Calculated properties

Crystal & Symmetry & Method & Result \\
\hline
ZnFeAl2Te6 & P-1 & r²SCAN+rVV10 & cell volume V 1267 Å³; number of atoms in the cell 40; volume per atom 31.68 Å³ \\
GeSe$_2$ & I$\bar{4}$2d & r2SCAN & unit cell volume 339.1 Å³; number of atoms in the cell 12; volume per atom 28.26 Å³ \\